{"formula": "trigonal YCuTe₂", "sg": "P3m1, no. 156", "xc": "LDA", "cell volume (Z = 1) [Å³]": 106.1}
{"formula": "tetragonal SrZnGe₃", "sg": "I4mm, no. 107", "xc": "r2SCAN", "cell volume [Å³]": 214.3, "number of atoms in the cell": 10}